- CaTcF6 (space group No. 148): GAM structural energy difference relative to the P312 form -19.29 meV per atom